{"compound": "orthorhombic osmium diboride", "space_group": "Pmmn", "method": "PET-OMAD-S (machine-learned potential)", "unit cell volume (6 atoms) [Å³]": 54.25}
{"compound": "Er2Mo2C3", "space_group": "C2/m", "method": "r²SCAN+rVV10", "unit cell volume [Å³]": 200.3, "number of formula units Z": 2, "volume per atom [Å³]": 14.31}
{"compound": "intermetallic PdAu6BiIn2", "space_group": "P3m1", "method": "MACE-MPA-0 (machine-learned potential)", "volume of the unit cell [Å³]": 220.2, "number of formula units Z": 1}
{"compound": "barium titanium ruthenium oxide Ba2TiRuO6", "space_group": "I4/mmm", "method": "DFT-r2SCAN", "cell volume [Å³]": 255.4, "number of atoms in the cell": 20, "volume per atom [Å³]": 12.77}
{"compound": "intermetallic RhZnAl4", "space_group": "I4_1/amd", "method": "DFT-r2SCAN", "volume of the unit cell [Å³]": 407.0, "number of atoms in the cell": 24, "volume per atom [Å³]": 16.96}
{"compound": "zirconium tin selenide ZrSn3Se8", "space_group": "P-3m1", "method": "SCAN+rVV10", "unit cell volume [Å³]": 317.1, "number of formula units Z": 1}
{"compound": "strontium metasilicate (SrSiO3)", "space_group": "P6_3/mmc", "method": "DFT-r2SCAN", "volume of the unit cell [Å³]": 115.5, "number of atoms in the cell": 10}
{"compound": "CsCrBr2Cl", "space_group": "P3_121", "method": "DFT-r2SCAN", "volume of the unit cell [Å³]": 430.9, "number of atoms in the cell": 15, "volume per atom [Å³]": 28.73}
{"compound": "strontium indium selenide SrInSe2", "space_group": "P4/mmm", "method": "r²SCAN+rVV10", "unit cell volume [Å³]": 111.4, "number of atoms in the cell": 4, "volume per atom [Å³]": 27.86}
{"compound": "cadmium mercury zinc telluride Cd3Hg5Zn2Te10", "space_group": "P1", "method": "PET-OMAD-S (machine-learned potential)", "cell volume V [Å³]": 661.4, "number of formula units Z": 1}
{"compound": "cesium lead zinc sulfide Cs2PbZn2S4", "space_group": "C2/m", "method": "SevenNet-l3i5 (machine-learned potential)", "conventional cell volume (Z = 2) [Å³]": 525.5}
{"compound": "silver sulfide AgS", "space_group": "C2/c", "method": "DFT-PBEsol", "conventional cell volume (8 atoms) [Å³]": 152.2}
{"compound": "CeY3Ag8In4", "space_group": "Pm-3m", "method": "PET-OMat-S (machine-learned potential)", "unit cell volume [Å³]": 348.1, "number of atoms in the cell": 16, "volume per atom [Å³]": 21.75}
{"compound": "In4AlNP4", "space_group": "R3m", "method": "DFT-PBEsol", "cell volume V (hexagonal axes, Z = 3) [Å³]": 669.1, "volume per atom [Å³]": 22.30}
{"compound": "Mo3VS8", "space_group": "Pmm2", "method": "PBE+D3(BJ)", "unit cell volume (Z = 1) [Å³]": 203.8, "volume per atom [Å³]": 16.98}
{"compound": "lanthanum zirconium niobium oxide LaZr2NbO8", "space_group": "I-4", "method": "SevenNet-0+D3(BJ) (machine-learned potential)", "cell volume V (24 atoms) [Å³]": 302.0}
{"compound": "RbCoF4", "space_group": "C2/c", "method": "r²SCAN+U", "cell volume [Å³]": 355.7, "number of formula units Z": 4}
{"compound": "nickel manganese chloride Ni4MnCl10", "space_group": "C2/m", "method": "r²SCAN+U", "volume of the unit cell [Å³]": 653.1, "number of atoms in the cell": 30}
{"compound": "antiperovskite Ca3PN", "space_group": "Pnma", "method": "r²SCAN+rVV10", "unit-cell volume [Å³]": 413.0, "number of atoms in the cell": 20, "volume per atom [Å³]": 20.65}
{"compound": "intermetallic TaRuIrAl", "space_group": "Pmmm", "method": "DFT-PBEsol", "cell volume (Z = 1) [Å³]": 58.57}
{"compound": "chalcopyrite cadmium germanium phosphide", "space_group": "I-42d", "method": "DFT-PBEsol", "cell volume (16 atoms) [Å³]": 353.8}
{"compound": "CsRb7Na16Sb8Se32", "space_group": "I-42m", "method": "HSEsol", "unit cell volume [Å³]": 4045, "number of formula units Z": 2, "volume per atom [Å³]": 31.60}
{"compound": "cubic titanium carbide", "method": "WC", "volume of the conventional unit cell [Å³]": 79.62, "number of formula units Z": 4, "volume per atom [Å³]": 9.952}
{"compound": "BaFeCoP2", "space_group": "I-4m2", "method": "PET-OMat-S (machine-learned potential)", "cell volume V [Å³]": 180.1, "number of formula units Z": 2}